Within r²SCAN, cubic Nb3Sb2Te5 in I-43m (temperature: 600 K) is found to have a median free path (heat carriers) of 57 nm, a median speed (heat carriers) of 2.7 km/s and a median lifetime (heat carriers) of 16 ps. Within r²SCAN+U, tetragonal CrO6TaZr in P42nm (temperature: 600 K) is found to have a median free path (heat carriers) of 21 nm, a median speed (heat carriers) of 3.4 km/s and a median lifetime (heat carriers) of 3.9 ps. cubic AlRhRuTi in F-43m (temperature: 300 K) was studied in r²SCAN, where its median free path (heat carriers) equals 48 nm, its median speed (heat carriers) equals 3.3 km/s and its median lifetime (heat carriers) equals 15 ps. Sr2CrOsO6 in R-3 (at 600 K) was studied in r²SCAN+U, where its median free path (heat carriers) equals 1.7 nm, its median speed (heat carriers) equals 2.7 km/s and its median lifetime (heat carriers) equals 0.84 ps. Within r²SCAN, tetragonal Nd2O2Te in I4/mmm (temperature: 600 K) is found to have a median free path (heat carriers) of 5.4 nm, a median speed (heat carriers) of 2.3 km/s and a median lifetime (heat carriers) of 3.0 ps. Within r²SCAN, tetragonal LaLiO4Ti in P4/nmm (temperature: 300 K) is found to have a median free path (heat carriers) of 10 nm, a median speed (heat carriers) of 3.2 km/s and a median lifetime (heat carriers) of 4.0 ps. Within r²SCAN+rVV10, Ba2ZrTe2S2 in I4/mmm (at 600 K) is found to have a median free path (heat carriers) of 5.0 nm, a median speed (heat carriers) of 2.2 km/s and a median lifetime (heat carriers) of 3.2 ps. Within r²SCAN+rVV10, orthorhombic Ba2I2O in Ibam (temperature: 300 K) is found to have a median free path (heat carriers) of 7.8 nm, a median speed (heat carriers) of 1.5 km/s and a median lifetime (heat carriers) of 5.2 ps. Within r²SCAN, monoclinic BF3OSr in P21/c (temperature: 300 K) is found to have a median free path (heat carriers) of 3.4 nm, a median speed (heat carriers) of 2.2 km/s and a median lifetime (heat carriers) of 1.6 ps. Within r²SCAN, monoclinic Ho2O11Te4 in C2/c (temperature: 600 K) is found to have a median free path (heat carriers) of 14 nm, a median speed (heat carriers) of 2.4 km/s and a median lifetime (heat carriers) of 5.7 ps. monoclinic PrS6TbYb2 in P21/m (temperature: 600 K) was studied in r²SCAN+rVV10, where its median free path (heat carriers) equals 24 nm, its median speed (heat carriers) equals 2.1 km/s and its median lifetime (heat carriers) equals 9.3 ps. Within r²SCAN, orthorhombic GePtS in Pca21 (temperature: 300 K) is found to have a median free path (heat carriers) of 140 nm, a median speed (heat carriers) of 2.6 km/s and a median lifetime (heat carriers) of 51 ps.